First-principles data

With PBE0, we obtain for tetragonal CsPb2Br5 [I4/mcm] a unit cell volume (Z = 4) of 1165 Å³. Calculations on CsCuF6 [#58] with r²SCAN yield a unit cell volume of 271.5 Å³, a number of formula units Z of 2 and a volume per atom of 16.97 Å³. Calculations on strontium stannate [#167] with rigid-ion Morse (force field) yield a unit cell volume (hexagonal axes) of 401.6 Å³, a number of atoms in the cell of 30 and a volume per atom of 13.39 Å³. Calculations on BaScAl [I4/mmm] with PET-OMAD-S (machine-learned potential) yield a unit cell volume (12 atoms) of 374.9 Å³. Calculations on Au6Cu5 [#71] with r²SCAN yield a unit cell volume (Z = 2) of 337.6 Å³. With r²SCAN+U+rVV10, we obtain for Cs3W2NCl10 [#139] a unit cell volume (32 atoms) of 960.6 Å³ and a volume per atom of 30.02 Å³. Calculations on ZrRuCo5Ge6 [#35] with PBEsol yield a conventional cell volume (Z = 2) of 342.9 Å³. Calculations on NaNbWO6 [#113] with PBEsol yield a cell volume V (Z = 2) of 223.3 Å³. With PET-OMAD-S (machine-learned potential), we obtain for RbWO3 [#221] a unit cell volume (Z = 1) of 62.10 Å³. Calculations on LaGa3Al [#107] with r²SCAN+SOC yield a unit-cell volume of 207.0 Å³ and a number of formula units Z of 2. With PBEsol, we obtain for Ge2HfO4 [#135] a cell volume of 434.3 Å³ and a number of atoms in the cell of 28. Calculations on NaBeBN2 [Ima2] with r²SCAN yield a unit-cell volume (20 atoms) of 203.4 Å³. With rigid-ion Morse (force field), we obtain for TiGeO4 [#65] a unit cell volume of 119.1 Å³ and a number of formula units Z of 2. Calculations on Nb4LiAlC2 [#187] with PBEsol yield a unit cell volume (Z = 1) of 119.7 Å³. Calculations on Ge6SiC3 [#160] with vdW-DF2 yield a conventional cell volume (hexagonal axes) of 573.1 Å³, a number of atoms in the cell of 30 and a volume per atom of 19.10 Å³. Calculations on P2WO8 [#164] with r²SCAN+rVV10 yield a unit-cell volume (11 atoms) of 129.2 Å³. Calculations on Pd3Cd [I4/mmm] with r²SCAN yield a unit cell volume (Z = 2) of 127.0 Å³ and a volume per atom of 15.87 Å³. Calculations on Ti4Se5S3 [Pm] with r²SCAN+D3(BJ) yield a unit cell volume of 253.9 Å³, a number of formula units Z of 1 and a volume per atom of 21.16 Å³. Calculations on AlGaSSe2 [#25] with PBEsol yield a volume of the conventional unit cell of 542.1 Å³ and a number of formula units Z of 4. Calculations on SnCd3S4 [Pm] with LDA yield a unit-cell volume of 194.0 Å³, a number of formula units Z of 1 and a volume per atom of 24.26 Å³. With SG4, we obtain for Hf3Ru2Au [#123] a unit cell volume of 104.0 Å³ and a number of atoms in the cell of 6. Calculations on K3Cu8S6 [#12] with r²SCAN yield a unit cell volume (Z = 2) of 622.9 Å³. With rev-vdW-DF2, we obtain for LuSeF [P4/nmm] a cell volume V (Z = 2) of 100.9 Å³. With r²SCAN, we obtain for Cu2CdO4 [#88] a unit cell volume of 298.5 Å³ and a number of formula units Z of 4.